At the r2SCAN meta-GGA level, AgPd2(PO4)2 [Fddd] shows an intraband plasma frequency of 0.91 eV, a root-mean-square Fermi velocity of 0.94 ×10⁵ m/s, a ρ·λ of 68.6 ×10⁻¹⁶ Ω m², a lowest Drude plasma frequency of 0.36 eV, a plasma frequency along the direction where it is highest of 1.18 eV and a ρλ product along the best axis of 48.1 ×10⁻¹⁶ Ω m².